1. CrGaV6 (Pm-3, No. 200): MACE-MPA-0 (machine-learned potential) conventional cell volume (8 atoms) 105.1 Å³, volume per atom 13.13 Å³